First-principles data

tetragonal AgUF6 [#132]
functional: r²SCAN+U shifted to the HSE06 gap
photon energy at which the direct absorption coefficient reaches 1 μm⁻¹: 3.84 eV
theoretical absorption threshold measured from the band-gap energy: 0.09 eV
photon energy at which the direct absorption coefficient reaches 10 μm⁻¹: 3.91 eV
direct absorption coefficient at 589 nm: 0.00 per μm
limiting efficiency of a 0.5-micrometre-thick solar cell based on the direct absorption spectrum: 0.2 %

monoclinic (H3O)2UF6 [#12]
functional: r²SCAN+rVV10 shifted to the HSE06 gap
photon energy at which the direct absorption coefficient reaches 1 μm⁻¹: 6.28 eV
theoretical absorption threshold measured from the band-gap energy: 2.58 eV
photon energy at which the direct absorption coefficient reaches 10 μm⁻¹: 7.09 eV
direct absorption coefficient at 589 nm: 0.00 per μm
limiting efficiency of a 0.5-micrometre-thick solar cell based on the direct absorption spectrum: 0.0 %

trigonal CsNiScBr6 [#149]
functional: r²SCAN+U+rVV10 shifted to the HSE06 gap
photon energy at which the direct absorption coefficient reaches 1 μm⁻¹: 4.01 eV
theoretical absorption threshold measured from the band-gap energy: 0.24 eV
photon energy at which the direct absorption coefficient reaches 10 μm⁻¹: 4.06 eV
direct absorption coefficient at 589 nm: 0.00 per μm
limiting efficiency of a 0.5-micrometre-thick solar cell based on the direct absorption spectrum: 0.0 %

orthorhombic arsenic trichloride [#19]
functional: r²SCAN+rVV10 shifted to the HSE06 gap
photon energy at which the direct absorption coefficient reaches 1 μm⁻¹: 5.26 eV
theoretical absorption threshold measured from the band-gap energy: 0.37 eV
photon energy at which the direct absorption coefficient reaches 10 μm⁻¹: 5.32 eV
direct absorption coefficient at 589 nm: 0.00 per μm
limiting efficiency of a 0.5-micrometre-thick solar cell based on the direct absorption spectrum: 0.0 %

rhombohedral Fr2BaP2O6 [#166]
functional: r²SCAN shifted to the HSE06 gap
photon energy at which the direct absorption coefficient reaches 1 μm⁻¹: 6.27 eV
theoretical absorption threshold measured from the band-gap energy: 0.60 eV
photon energy at which the direct absorption coefficient reaches 10 μm⁻¹: 6.78 eV
direct absorption coefficient at 589 nm: 0.00 per μm
limiting efficiency of a 0.5-micrometre-thick solar cell based on the direct absorption spectrum: 0.0 %

K4CeDy3S8 [R-3m]
functional: r²SCAN+rVV10 shifted to the HSE06 gap
remark: 4f levels left out
photon energy at which the direct absorption coefficient reaches 1 μm⁻¹: 3.15 eV
theoretical absorption threshold measured from the band-gap energy: 0.34 eV
photon energy at which the direct absorption coefficient reaches 10 μm⁻¹: 5.48 eV
direct absorption coefficient at 589 nm: 0.00 per μm
limiting efficiency of a 0.5-micrometre-thick solar cell based on the direct absorption spectrum: 2.9 %

trigonal FrSb(PO4)2 [#147]
functional: r²SCAN shifted to the HSE06 gap
photon energy at which the direct absorption coefficient reaches 1 μm⁻¹: 5.53 eV
theoretical absorption threshold measured from the band-gap energy: 0.33 eV
photon energy at which the direct absorption coefficient reaches 10 μm⁻¹: 5.83 eV
direct absorption coefficient at 589 nm: 0.00 per μm
limiting efficiency of a 0.5-micrometre-thick solar cell based on the direct absorption spectrum: 0.0 %

monoclinic CuScCl4 [#15]
functional: r²SCAN+rVV10 shifted to the HSE06 gap
photon energy at which the direct absorption coefficient reaches 1 μm⁻¹: 3.46 eV
theoretical absorption threshold measured from the band-gap energy: 0.24 eV
photon energy at which the direct absorption coefficient reaches 10 μm⁻¹: 3.51 eV
direct absorption coefficient at 589 nm: 0.00 per μm
limiting efficiency of a 0.5-micrometre-thick solar cell based on the direct absorption spectrum: 1.4 %

SiC3H9Cl [P21/m]
functional: r²SCAN+rVV10 shifted to the HSE06 gap
photon energy at which the direct absorption coefficient reaches 1 μm⁻¹: 7.37 eV
theoretical absorption threshold measured from the band-gap energy: 0.06 eV
photon energy at which the direct absorption coefficient reaches 10 μm⁻¹: 8.39 eV
direct absorption coefficient at 589 nm: 0.00 per μm
limiting efficiency of a 0.5-micrometre-thick solar cell based on the direct absorption spectrum: 0.0 %

orthorhombic Ba4PbBr10 [#71]
functional: r²SCAN shifted to the HSE06 gap + spin-orbit coupling
photon energy at which the direct absorption coefficient reaches 1 μm⁻¹: 3.83 eV
theoretical absorption threshold measured from the band-gap energy: 0.01 eV
photon energy at which the direct absorption coefficient reaches 10 μm⁻¹: 3.96 eV
direct absorption coefficient at 589 nm: 0.00 per μm
limiting efficiency of a 0.5-micrometre-thick solar cell based on the direct absorption spectrum: 0.2 %

monoclinic C6H8Ag5N3O11S2 [#12]
functional: r²SCAN+rVV10 shifted to the HSE06 gap
photon energy at which the direct absorption coefficient reaches 1 μm⁻¹: 3.42 eV
theoretical absorption threshold measured from the band-gap energy: 0.06 eV
photon energy at which the direct absorption coefficient reaches 10 μm⁻¹: 4.43 eV
direct absorption coefficient at 589 nm: 0.00 per μm
limiting efficiency of a 0.5-micrometre-thick solar cell based on the direct absorption spectrum: 1.5 %

triclinic C16H18Cu3N2O18P4 [#2]
functional: r²SCAN+rVV10 shifted to the HSE06 gap
photon energy at which the direct absorption coefficient reaches 1 μm⁻¹: 4.20 eV
theoretical absorption threshold measured from the band-gap energy: 0.15 eV
photon energy at which the direct absorption coefficient reaches 10 μm⁻¹: 4.26 eV
direct absorption coefficient at 589 nm: 0.00 per μm
limiting efficiency of a 0.5-micrometre-thick solar cell based on the direct absorption spectrum: 0.0 %